DFT results

formula	symmetry	theory	remark	highest polar LO phonon frequency [cm⁻¹]
FeMnYO$_5$	Pbam	r2SCAN+U and HSE06	-	780
Sr$_3$ScB$_3$O$_9$	R-3	DFT (r2SCAN)	-	1350
Zn2Ge2As3P	C2	DFT (r2SCAN)	-	367
Co3InSnS2	R-3m	DFT (r2SCAN)	-	407
CrBeLa$_3$S$_7$	P6$_3$	r2SCAN and HSE06	-	543
SnGa$_4$Sb$_2$Se	I-42m	r2SCAN and r2SCAN+rVV10	-	240
YP$_3$O$_9$	Cc	DFT (r2SCAN)	-	1327
KMoO$_5$PCl	P4/nmm	r2SCAN+U and HSE06	has imaginary modes	1178
BaGe(AsO4)2	C2/m	DFT (r2SCAN)	-	965
arsenopyrite-type FeAsTe	-	DFT (r2SCAN)	-	353
GaCuTeSe	Cc	r2SCAN and r2SCAN+rVV10	-	251
ZnAlON	Pca21	DFT (r2SCAN)	-	936
RbB$_3$O$_5$	P2$_1$2$_1$2$_1$	DFT (r2SCAN)	-	1497
V$_2$Bi$_4$O$_{11}$	Cm	DFT (r2SCAN)	-	971
Ba2NdNbO6	C2/m	DFT (r2SCAN)	-	678